Simulation summary

TiCoPtAl [P4$_2$22] by MACE-MPA-0 (machine-learned potential) → volume of the unit cell (Z = 4) 223.7 Å³
La$_2$RhO$_4$ [I4/mmm] by r2SCAN → unit-cell volume 202.3 Å³, number of formula units Z 2
Cs$_2$SrBr$_2$Cl$_2$ [I4/mmm] by r2SCAN+rVV10 → unit cell volume (14 atoms) 562.7 Å³
Fe$_3$Al$_2$ [Fdd2] by PBEsol → unit cell volume 483.2 Å³, number of formula units Z 8
ZnBi$_2$MnO$_6$ [R3] by PBE+U → volume of the conventional unit cell (hexagonal axes) 378.6 Å³, number of atoms in the cell 30
Ni6Ge2Si [P-62m] by optPBE-vdW (remark: doubtful: it relaxed to a cell whose proportions differ from the given one's by over 8%) → unit cell volume (9 atoms) 108.7 Å³, volume per atom 12.08 Å³
HfZr$_3$Se$_8$ [P1] by r2SCAN → conventional cell volume (12 atoms) 284.1 Å³
BaGeSi$_3$O$_9$ [P-6c2] by r2SCAN → cell volume V 360.9 Å³, number of formula units Z 2, volume per atom 12.89 Å³
Rb$_3$IrO$_2$ [P4$_2$/mnm] by r2SCAN → volume of the conventional unit cell 306.2 Å³, number of atoms in the cell 12
Mo$_6$TiPt [Pm-3] by PET-OMAD-S (machine-learned potential) → cell volume (Z = 1) 123.0 Å³
zinc-blende InAs by LDA → volume of the unit cell 219.0 Å³, number of formula units Z 4
PtAl4Si [R-3m] by r2SCAN → volume of the conventional unit cell (hexagonal axes, Z = 3) 315.0 Å³
TaNiSi [F-43m] by optB88-vdW → unit cell volume (12 atoms) 182.3 Å³
Sr$_5$PbTe$_6$ [P-31m] by PET-MAD-S 1.6 (machine-learned potential) → volume of the unit cell 448.9 Å³, number of atoms in the cell 12, volume per atom 37.41 Å³
Tb$_6$CoBi$_2$ [P-62m] by r2SCAN → unit cell volume (9 atoms) 251.9 Å³, volume per atom 27.99 Å³
D03 Fe$_3$Ge by RPBE → volume of the conventional unit cell (Z = 4) 195.5 Å³
PbHfS$_3$ [Pm-3m] by r2SCAN → volume of the conventional unit cell 120.5 Å³, number of formula units Z 1, volume per atom 24.11 Å³
Ca$_2$RuH$_6$ [Fm-3m] by r2SCANh → cell volume V (36 atoms) 371.0 Å³, volume per atom 10.31 Å³
Ag$_2$ZnSnSe$_3$S [Cm] by r2SCAN0 → unit cell volume (16 atoms) 404.6 Å³
LiMgCdAlTe$_4$ [I-4] by r2SCAN+rVV10 → cell volume V 505.3 Å³, number of formula units Z 2
Be5Fe [F-43m] by PET-OMat-S (machine-learned potential) → conventional cell volume 198.2 Å³, number of formula units Z 4, volume per atom 8.256 Å³
sulvanite-type Cu$_3$TaTe$_4$ by r2SCAN → unit cell volume 211.8 Å³, number of formula units Z 1
ScAgS$_2$ [P-42$_1$m] by r2SCAN → volume of the conventional unit cell 154.9 Å³, number of atoms in the cell 8
Y2O2ICl [P4mm] by r2SCAN+rVV10 → unit cell volume (6 atoms) 123.1 Å³